Calculated properties

Mg5PdAu2 (space group Pbam) / r²SCAN / C_abs/V of a small sphere in water (400–700 nm): 18 μm²/μm³ / C_abs/V of a small sphere in water (700–1350 nm): 1.7 μm²/μm³
PbOsF6 (space group P-1) / HSE / calculated direct band gap: 2.30 eV
Nb14C6NTe7Se7 (space group P3) / r2SCAN+rVV10 / volumetric mass density: 7.28 g/cm³ / signed distance to the hull of all other phases (positive above): 11 meV/atom / cohesive energy of the solid: 6.01 eV atom⁻¹ / D(EF): 0.30 per eV per atom
glassy Ge33.33S66.67 / r2SCAN+rVV10 (remark: a learned potential made the glass; its conductivities tend to be high) / Cahill-Watson-Pohl minimum thermal conductivity at T = 300 K: 0.34 W/m-K / κ_min (Cahill-Pohl, high-T limit): 0.35 W/m-K / longitudinal acoustic (LA) sound velocity vLA: 2.74 km s⁻¹ / transverse sound velocity vt: 1.52 km s⁻¹
CaNi4O8 (space group R-3m) / PBEsol+DMFT / largest paramagnetic-state d-shell local moment at long times: 1.732 Bohr magnetons / largest equal-time local magnetic moment of any d shell: 1.811 Bohr magnetons
Ge3As2Se6 (space group R-3m) / r2SCAN+rVV10 / layer thickness d (between outermost atomic centres): 16.16 Å / single-layer strain on separation from the parent crystal: -0.2 % / interlayer spacing in the crystal: 19.03 Å / closest atomic contact between neighboring layers: 3.65 Å
FrAlH2 (space group Cmcm) / r²SCAN / Vzz at the Fr nucleus: 13.5 ×10²¹ V/m² / EFG asymmetry (Fr): 0.38 / Vzz at the Al nucleus: 1.30 ×10²¹ V/m² / EFG asymmetry (Al): 0.13 / absolute value of the nuclear quadrupole coupling constant of aluminum: 4.59 MHz / highest pure quadrupole resonance frequency of aluminum: 1.37 MHz
RbMnBiCl6 (space group P312) / DFT-LDA (remark: doubtful) / electron band mass: 6.90 mₑ